Calculated properties

formula & symmetry & functional & formation energy from the elements [eV per atom] \\
\hline
Sc14Hf3Zn31 & P3m1 & DFT (r2SCAN) & -0.35 \\
Y$_{2}$Ni$_{3}$GaSn$_{4}$ & P$\bar{4}$m2 & DFT (r2SCAN) & -0.45 \\
Ti$_{3}$PtN & Imma & DFT (r2SCAN) & -1.36 \\
Y$_{7}$Ru$_{2}$Bi$_{2}$ & Imm2 & DFT (r2SCAN) & -0.55 \\
Cd$_{2}$Zn$_{2}$S$_{3}$Te & R3m & hybrid DFT (HSE06) & -0.73 \\
Y$_{8}$GeSi$_{3}$Se$_{4}$ & R$\bar{3}$m & DFT (r2SCAN) & -1.54 \\
HfTiNbSn & P4mm & DFT (r2SCAN) & -0.28 \\
ScRuCoIn & F$\bar{4}$3m & DFT (PBEsol) & -0.24 \\